DFT results

Hf4SiGe3 (Pm-3m, no. 221)
functional: PBEsol
cell volume V: 154.1 Å³
number of formula units Z: 1

RbAg3F6 (Cmmm)
functional: PET-MAD-S 1.6 (machine-learned potential)
conventional cell volume: 338.9 Å³
number of formula units Z: 2
volume per atom: 16.95 Å³

H2S3O4Cl8 (C2, no. 5)
functional: r²SCAN+D4
unit cell volume: 788.5 Å³
number of formula units Z: 2
volume per atom: 23.19 Å³

Ge3Sn4C3 (R3m)
functional: r2SCAN
cell volume (hexagonal axes, 30 atoms): 577.8 Å³

Ta4AlGa (Cmmm, no. 65)
functional: LDA
cell volume V (12 atoms): 197.9 Å³

GaIn2BBi4 (P3m1, no. 156)
functional: PBE
volume of the conventional unit cell (Z = 1): 267.7 Å³

Pb2ZrHfO6 (P4/mmm, no. 123)
functional: PBEsol
unit cell volume (10 atoms): 139.7 Å³

Ta3TeS (Cmcm, no. 63)
functional: vdW-DF3-opt2
cell volume: 417.2 Å³
number of atoms in the cell: 20